monoclinic Sb2O2S in P2_1/m
functional: r2SCAN+rVV10
energy above hull: 117 meV/atom
cohesive energy: 3.83 eV/atom
density: 4.82 g/cm³
formation energy with spin-orbit coupling: -0.945 eV/atom

Ra2FePuO6 in Fm-3m
functional: r2SCAN+U
energy above hull: 0.0 meV/atom
density: 9.38 g/cm³

monoclinic Bi2SeCl2 in C2/m
functional: r2SCAN+rVV10
energy above hull: 47 meV/atom
cohesive energy: 2.86 eV/atom
density: 6.21 g/cm³
formation energy with spin-orbit coupling: -0.697 eV/atom

monoclinic BaIr(PO4)2 in C2/m
functional: r2SCAN meta-GGA
energy above hull: 32 meV/atom
cohesive energy: 5.48 eV/atom
density: 5.27 g/cm³
formation energy with spin-orbit coupling: -2.273 eV/atom

monoclinic NaMg2In2Cl7 in C2/m
functional: r2SCAN+rVV10
energy above hull: 80 meV/atom
cohesive energy: 3.34 eV/atom
density: 2.97 g/cm³

ZrTiCo2Sb2 in Pm
functional: r2SCAN meta-GGA
energy above hull: 14 meV/atom
cohesive energy: 4.85 eV/atom
density: 7.83 g/cm³
formation energy with spin-orbit coupling: -0.695 eV/atom

monoclinic LiAg2CeCl8 in P2/m
functional: r2SCAN+rVV10
energy above hull: 41 meV/atom
cohesive energy: 3.44 eV/atom
density: 3.65 g/cm³

tetragonal CeGdCu2O2S2 in P4mm
functional: r2SCAN meta-GGA
energy above hull: 36 meV/atom
cohesive energy: 5.63 eV/atom
density: 6.78 g/cm³